Formula; Space group; System; Theory; Remark; Result
non-crystalline Al0.56Y0.25Sc0.1Si0.09O1.545; -; -; a learned potential; -; "mass density 3.613 g/cm³; atomic number density 80.158 atoms/nm³; ⟨CN_cation⟩ 5.031"
non-crystalline Zr0.64Pb0.36O1.64; -; -; r²SCAN+rVV10; a learned potential made the glass; "mass density 6.446 g/cm³; elastic modulus 70.575 GPa; ⟨CN_cation⟩ 5.693; average bond distance 2.216 angstrom; energy of formation -2.965 eV atom⁻¹"
a-B18Fe71Zr11; -; -; DFT-r2SCAN; a learned potential made the glass; "mass density 7.245 g/cm³; energy of formation -0.009 eV atom⁻¹"
La7Y2BiP6S2; R-3; -; DFT-r2SCAN; -; "ρ 5.47 g/cm³; energy relative to competing phases 45 meV/atom; cohesive energy 5.48 eV atom⁻¹; electronic DOS g(E_F) 0.22 per eV per atom"
non-crystalline Si0.79Sc0.11Ti0.1O1.945; -; -; a learned potential; -; "mass density 2.338 g/cm³; atomic number density 65.769 atoms/nm³; ⟨CN_cation⟩ 4.161"
Ca2Au2Hg; P4/mbm; -; r²SCAN+rVV10; -; "ρ 9.42 g/cm³; energy relative to competing phases 5 meV/atom; cohesive energy 3.28 eV atom⁻¹; electronic DOS g(E_F) 0.53 per eV per atom"
W2IrPt; Pmm2; superlattice with a 3 + 3 repeat; DFT-r2SCAN; -; "ρ 20.73 g/cm³; mean NN distance 2.722 angstrom; lattice constant a 2.760 angstrom; unit cell dimension b 13.42 angstrom; unit cell dimension c 4.897 angstrom; mean nearest-neighbour (NN) distance of platinum for a coordination number of 12 2.785 angstrom"
Sc3PbS; Cmcm; -; DFT-r2SCAN; -; "ρ 5.72 g/cm³; energy relative to competing phases 17 meV/atom; cohesive energy 4.72 eV atom⁻¹; electronic DOS g(E_F) 0.76 per eV per atom"